{"formula": "Li3SmTb2S6", "sg": "C2/m, #12", "xc": "DFT (r2SCAN)", "shortest Li–S distance [Å]": 2.71, "shortest Tb–S distance [Å]": 2.75, "shortest Sm–S distance [Å]": 2.79}
{"formula": "FeCr(PO4)2", "sg": "R3, #146", "xc": "r2SCAN+U", "shortest P–O distance [Å]": 1.50, "shortest Fe–O distance [Å]": 1.90, "shortest Cr–O distance [Å]": 1.92}
{"formula": "WMoCr2", "sg": "Fm-3m", "xc": "DFT (r2SCAN)", "shortest Mo–Cr distance [Å]": 2.61, "shortest W–Cr distance [Å]": 2.61}
{"formula": "Sc2NiZnC", "sg": "P4/mmm", "xc": "DFT (r2SCAN)", "shortest Ni–C distance [Å]": 1.84, "shortest Sc–C distance [Å]": 2.26, "shortest Sc–Zn distance [Å]": 2.92}
{"formula": "NiZn2Ga", "sg": "P63/mmc, #194", "xc": "DFT (r2SCAN)", "shortest Ni–Ga distance [Å]": 2.35, "shortest Ni–Zn distance [Å]": 2.50}
{"formula": "ScMg2ZrCu2Au2", "sg": "P-4m2, #115", "xc": "DFT (r2SCAN)", "shortest Mg–Cu distance [Å]": 2.80, "shortest Zr–Cu distance [Å]": 2.80, "shortest Mg–Au distance [Å]": 2.82, "shortest Sc–Au distance [Å]": 2.83}
{"formula": "NbPtBe", "sg": "Pnma, #62", "xc": "DFT (r2SCAN)", "shortest Pt–Be distance [Å]": 2.31, "shortest Nb–Be distance [Å]": 2.61}
{"formula": "Zr3AgC", "sg": "Cmcm, #63", "xc": "DFT (r2SCAN)", "shortest Zr–C distance [Å]": 2.29, "shortest Zr–Ag distance [Å]": 2.91}